r2SCAN+U shifted to the HSE06 gap gives trigonal cesium lithium uranium bromide (CsLiUBr₆) in P3̄1c a direct absorption onset at α = 1 μm⁻¹ of 3.14 eV, a theoretical optical absorption onset relative to Eg of 0.01 eV, a direct absorption onset at α = 10 μm⁻¹ of 4.62 eV, a direct absorption coefficient at 589 nm of 0.00 per μm and a theoretical maximum power conversion efficiency of a 0.5 μm thick solar cell from direct absorption of 0.8 %.
r2SCAN shifted to the HSE06 gap predicts that Sr2(OH)2IBr in Cm has a direct absorption onset at α = 1 μm⁻¹ of 5.26 eV, a theoretical optical absorption onset relative to Eg of 0.15 eV, a direct absorption onset at α = 10 μm⁻¹ of 6.02 eV, a direct absorption coefficient at 589 nm of 0.00 per μm and a theoretical maximum power conversion efficiency of a 0.5 μm thick solar cell from direct absorption of 0.0 %.
r2SCAN+rVV10 shifted to the HSE06 gap predicts that monoclinic Rb₆BrCl₂F₃ in C2/m has a direct absorption onset at α = 1 μm⁻¹ of 5.95 eV, a theoretical optical absorption onset relative to Eg of 0.27 eV, a direct absorption onset at α = 10 μm⁻¹ of 7.26 eV, a direct absorption coefficient at 589 nm of 0.00 per μm and a theoretical maximum power conversion efficiency of a 0.5 μm thick solar cell from direct absorption of 0.0 %.
r2SCAN shifted to the HSE06 gap predicts that rhombohedral SrCa₆O(PO₄)₄ in R3̄m has a direct absorption onset at α = 1 μm⁻¹ of 6.08 eV, a theoretical optical absorption onset relative to Eg of 0.13 eV, a direct absorption onset at α = 10 μm⁻¹ of 7.54 eV, a direct absorption coefficient at 589 nm of 0.00 per μm and a theoretical maximum power conversion efficiency of a 0.5 μm thick solar cell from direct absorption of 0.0 %.
r2SCAN shifted to the HSE06 gap gives Na2TlTaO4 in I-42m a direct absorption onset at α = 1 μm⁻¹ of 4.71 eV, a theoretical optical absorption onset relative to Eg of 0.07 eV, a direct absorption onset at α = 10 μm⁻¹ of 4.80 eV, a direct absorption coefficient at 589 nm of 0.00 per μm and a theoretical maximum power conversion efficiency of a 0.5 μm thick solar cell from direct absorption of 0.0 %.
r2SCAN+rVV10 shifted to the HSE06 gap gives orthorhombic C₇H₁₈N₂ in Cmc2₁ a direct absorption onset at α = 1 μm⁻¹ of 6.46 eV, a theoretical optical absorption onset relative to Eg of 0.33 eV, a direct absorption onset at α = 10 μm⁻¹ of 7.46 eV, a direct absorption coefficient at 589 nm of 0.00 per μm and a theoretical maximum power conversion efficiency of a 0.5 μm thick solar cell from direct absorption of 0.0 %.
r2SCAN+rVV10 shifted to the HSE06 gap predicts that orthorhombic C₃H₆MnN₄O₄ in Pca2₁ has a direct absorption onset at α = 1 μm⁻¹ of 4.93 eV, a theoretical optical absorption onset relative to Eg of 0.17 eV, a direct absorption onset at α = 10 μm⁻¹ of 6.33 eV, a direct absorption coefficient at 589 nm of 0.00 per μm and a theoretical maximum power conversion efficiency of a 0.5 μm thick solar cell from direct absorption of 0.0 %.
r2SCAN+rVV10 shifted to the HSE06 gap predicts that CsTlBr2 in R-3m has a direct absorption onset at α = 1 μm⁻¹ of 4.43 eV, a theoretical optical absorption onset relative to Eg of 0.39 eV, a direct absorption onset at α = 10 μm⁻¹ of 4.87 eV, a direct absorption coefficient at 589 nm of 0.00 per μm and a theoretical maximum power conversion efficiency of a 0.5 μm thick solar cell from direct absorption of 0.0 %.